Compound & Space group & Theory & Result \\
\hline
I4/mmm K2MgH4(001) on C2/c SrGa4O7(110) & - & r²SCAN+rVV10 with HSE06 band edges & VBO (K$_2$MgH$_4$ − SrGa$_4$O$_7$) 1.23 eV; CBO (K$_2$MgH$_4$ − SrGa$_4$O$_7$) 1.46 eV \\
Ru$_2$AlGa & P4/mmm, tetragonal & HSE12 & volume per atom 13.2 A^3/atom \\